DFT results

MnZnSSe (space group No. 8) was studied in DFT (PBE), where its volume of the unit cell equals 178.9 Å³ and its number of formula units Z equals 2.